At the GGA-PBEsol level, Cd1 Hf1 Pd6 (space group P4/mmm) shows a conventional cell volume (8 atoms) of 124.1 Å³.
According to vdW-DF-cx, Al5 Ta1 Ti2 (space group Pmmm) has a conventional cell volume of 127.0 Å³ and a number of atoms in the cell of 8.
At the GGA-PBE level, Nb1 O6 Pb2 Sn1 (space group P4/mmm) shows a conventional cell volume of 143.8 Å³ and a number of formula units Z of 1.
At the optB88-vdW level, Si5 Ti1 W3 (space group Cm) shows a conventional cell volume (18 atoms) of 263.1 Å³.
At the r²SCAN level, cubic Laves phase NbCo$_{2}$ shows a conventional cell volume (24 atoms) of 311.3 Å³.
According to MACE-MPA-0 (machine-learned potential), InBAl2Sb2P2 (space group Pmm2) has a conventional cell volume (Z = 1) of 187.7 Å³ and a volume per atom of 23.46 Å³.
According to r2SCAN+rVV10, As1 In5 P4 (space group R3m) has a conventional cell volume (hexagonal axes) of 779.7 Å³ and a number of atoms in the cell of 30.
According to r2SCAN+rVV10, C$_{13}$H$_{6}$CrO$_{5}$ (space group P$\bar{1}$) has a conventional cell volume of 534.5 Å³ and a number of atoms in the cell of 50.
According to r²SCAN, Mg1 Ni2 Sb2 Ti1 (space group I$\bar{4}$2d) has a conventional cell volume (24 atoms) of 422.6 Å³.
At the MACE-MPA-0 (machine-learned potential) level, LiAuS (space group Fddd) shows a conventional cell volume of 943.4 Å³ and a number of formula units Z of 16.
At the GGA-PBEsol level, Al1 In1 Sn2 (space group P4/mmm) shows a conventional cell volume (4 atoms) of 96.26 Å³ and a volume per atom of 24.07 Å³.
According to GGA-PBEsol, Ni1 Si1 Ti2 (space group I$\bar{4}$m2) has a conventional cell volume (8 atoms) of 108.4 Å³ and a volume per atom of 13.56 Å³.
At the r2SCAN+D3(BJ) level, Hf2 S1 Se3 Te2 Zr1 (space group Cm) shows a conventional cell volume of 483.7 Å³ and a number of atoms in the cell of 18.
At the PBE+U level, Bi3 Co2 O7 (space group Cmc2$_{1}$) shows a conventional cell volume of 654.7 Å³, a number of formula units Z of 4 and a volume per atom of 13.64 Å³.
At the r2SCAN+U+rVV10 level, Ag1 Fe1 O4 Se1 (space group P1) shows a conventional cell volume (42 atoms) of 539.7 Å³.
According to r²SCAN, B3 W1 Y1 (space group P2$_{1}$/m) has a conventional cell volume (10 atoms) of 114.6 Å³.